Simulation summary

Within MS1, orthorhombic Sr2Ru4Si2AsP (Amm2) is found to have a volume of the unit cell of 367.6 Å³ and a number of formula units Z of 2.
hexagonal SiSn (P63mc) was studied in r²SCAN, where its unit cell volume equals 108.7 Å³ and its number of formula units Z equals 2.
monoclinic Nb2Se9 (C2/c) was studied in r2SCAN+rVV10, where its volume of the conventional unit cell (Z = 4) equals 1141 Å³.
tetragonal MgAgP (P4/nmm) was studied in TM, where its cell volume (Z = 2) equals 103.2 Å³ and its volume per atom equals 17.20 Å³.
Within GGA-PBEsol, monoclinic BaSrCo2Rh4In8 (P2/m) is found to have a unit-cell volume of 335.9 Å³ and a number of formula units Z of 1.
Within GGA-PBEsol, orthorhombic LaBiFe2O6 (Pmn21) (remark: doubtful) is found to have a unit-cell volume of 224.8 Å³, a number of formula units Z of 2 and a volume per atom of 11.24 Å³.
Within GGA-PBEsol, rhombohedral SnSi3 (R3m) is found to have a unit cell volume (hexagonal axes) of 284.2 Å³ and a number of formula units Z of 3.
Within GGA-PBE, tetragonal Sc2InGaN4 (I4/mmm) is found to have a unit cell volume of 185.0 Å³ and a number of formula units Z of 2.
BaHfP2O8 (C2/m) was studied in SevenNet-0+D3(BJ) (machine-learned potential), where its volume of the unit cell (Z = 2) equals 357.6 Å³.
Within r²SCAN, Y2Cu2Ge3 (Cmcm) is found to have a volume of the unit cell (28 atoms) of 508.5 Å³.
Within r2SCAN+rVV10, rhombohedral Mg4HgS2Se3 (R3m) is found to have a unit cell volume (hexagonal axes, 30 atoms) of 754.7 Å³.
Within PET-MAD-S 1.6 (machine-learned potential), KBrCl2 (P63/mmc) is found to have a cell volume of 321.0 Å³ and a number of formula units Z of 2.
orthorhombic CoIrAl2O8 (Immm) was studied in GGA-PBEsol (remark: doubtful), where its unit cell volume equals 223.3 Å³ and its number of atoms in the cell equals 24.
Within r²SCAN, orthorhombic V12Ga3Sn (Pmmm) is found to have a cell volume V of 226.7 Å³, a number of atoms in the cell of 16 and a volume per atom of 14.17 Å³.
Within SevenNet-0 (machine-learned potential), Co7Au (Fm-3m) is found to have a unit cell volume of 383.7 Å³ and a number of atoms in the cell of 32.
SrPt2SbGe (P4/nmm) was studied in r²SCAN, where its volume of the conventional unit cell equals 215.4 Å³ and its number of atoms in the cell equals 10.
Within r²SCAN, wurtzite CuCl (P63mc) is found to have a cell volume of 76.88 Å³ and a number of formula units Z of 2.
In4BiSb3 (I4mm) was studied in OFR2, where its unit cell volume equals 458.7 Å³, its number of formula units Z equals 2 and its volume per atom equals 28.67 Å³.
tetragonal ScRhZn2 (I4/mmm) was studied in MS2, where its unit-cell volume (Z = 2) equals 120.7 Å³.
cubic Ba2TaSnO6 (Fm-3m) was studied in HSE06, where its cell volume equals 596.5 Å³ and its number of atoms in the cell equals 40.
L12 Au3Cu was studied in r2SCAN+D3(BJ), where its unit cell volume (4 atoms) equals 64.38 Å³ and its volume per atom equals 16.09 Å³.
Within GGA-PBEsol, cubic Ba2FeTaO6 (Fm-3m) (remark: not the ground state) is found to have a volume of the conventional unit cell (Z = 4) of 526.3 Å³ and a volume per atom of 13.16 Å³.
hexagonal BaAgAu (P-6m2) was studied in r²SCAN, where its unit cell volume equals 86.79 Å³ and its number of formula units Z equals 1.
Within GGA-PBEsol, cubic Ta (Im-3m) is found to have a cell volume (2 atoms) of 35.40 Å³.